* Mg2CdZnO4 (I-42m): DFT (r2SCAN) average electron effective mass 0.29 mₑ
* triclinic C34H54S2 (P-1, no. 2): HISS average electron effective mass 3.80 mₑ